We ran DFT (r2SCAN) on RuTl2Br2F4 (space group P-1) and found that its CBM effective mass is 13.00 m_0.
We ran r²SCAN-L on IrPS (space group Pmn21) and found that its CBM effective mass is 0.51 m_0.
When NiMgO2 (space group Pmmm) is calculated with DFT (r2SCAN), the CBM effective mass is 1.16 m_0.
We ran DFT (LDA) on ZnMgSe2 (space group P3m1) and found that its CBM effective mass is 0.13 m_0.
When C18H22NiO14 (space group P-1) is calculated with r²SCAN+rVV10, the CBM effective mass is 5.00 m_0.
When PaZn2Cs3O6 (space group P-3m1) is calculated with DFT (r2SCAN), the CBM effective mass is 1.30 m_0.
When TaYON2 (space group P1) is calculated with DFT (r2SCAN), the CBM effective mass is 0.62 m_0.
We ran DFT-PBEsol on HgBaRbSb (space group F-43m) and found that its CBM effective mass is 0.18 m_0.
When KNa2O2H (space group I4mm) is calculated with DFT (r2SCAN), the CBM effective mass is 0.42 m_0.
We ran r²SCAN+rVV10 on K2HgPt(CN)6·2H2O (space group P21/c) and found that its CBM effective mass is 0.64 m_0.
We ran DFT (r2SCAN) on HfCu3Cs2F12 (space group R-3m) and found that its CBM effective mass is 3.70 m_0.
When VSc3Mg2S8 (space group R-3m) is calculated with DFT (r2SCAN), the CBM effective mass is 2.10 m_0.
We ran DFT (r2SCAN) on Hg4PbSe2Te3 (space group I-4m2) (remark: doubtful: the gap is so narrow that the bands may be inverted) and found that its CBM effective mass is 0.08 m_0.
We ran r²SCAN+rVV10 on AlInS3 (space group Cmc21) and found that its CBM effective mass is 0.62 m_0.
We ran DFT (r2SCAN) on TaScBa2S6 (space group P21/c) and found that its CBM effective mass is 0.41 m_0.
When BiYSe3 (space group P21/m) is calculated with r²SCAN+rVV10, the CBM effective mass is 0.76 m_0.
When AlGa3N3P (space group R3m) is calculated with DFT-PBEsol (remark: doubtful: the gap is so narrow that the bands may be inverted), the CBM effective mass is 0.24 m_0.
We ran r²SCAN+D3(BJ) on ZnAgCl3 (space group Cmc21) and found that its CBM effective mass is 0.37 m_0.
We ran DFT (r2SCAN) on Cu2La2O2TeSe (space group P4mm) and found that its CBM effective mass is 0.58 m_0.
When AlBN2 (space group P3m1) is calculated with DFT (LDA), the CBM effective mass is 0.49 m_0.
When LuK3Sb2O6 (space group P-3m1) is calculated with DFT (r2SCAN), the CBM effective mass is 0.74 m_0.
When CuCeBaSe3 (space group Cmcm) is calculated with r²SCAN+rVV10, the CBM effective mass is 0.68 m_0.
When HfP2O6F2 (space group P-3m1) is calculated with r²SCAN+rVV10, the CBM effective mass is 1.00 m_0.
We ran DFT-PBEsol on CsBrF6 (space group R-3m) (remark: doubtful) and found that its CBM effective mass is 2.04 m_0.
When AuK5I3Br (space group Cm) is calculated with DFT (r2SCAN), the CBM effective mass is 0.94 m_0.
We ran DFT (r2SCAN) on BaPtV2O8 (space group C2/m) and found that its CBM effective mass is 1.80 m_0.
When C7H7NO3 (space group P-1) is calculated with r²SCAN+rVV10, the CBM effective mass is 2.60 m_0.
When Cd4BrCl7 (space group Pm) is calculated with MS1, the CBM effective mass is 0.39 m_0.
We ran DFT (r2SCAN) on FrRhS2O8 (space group P-1) and found that its CBM effective mass is 5.10 m_0.
We ran AM05 on LiNa3Cl4 (space group Imm2) and found that its CBM effective mass is 0.48 m_0.
When NiSrTeO6 (space group P312) is calculated with SCAN+rVV10, the CBM effective mass is 2.27 m_0.
When Rb3Cr(O2)4 (space group I-42m) is calculated with DFT (r2SCAN), the CBM effective mass is 15.00 m_0.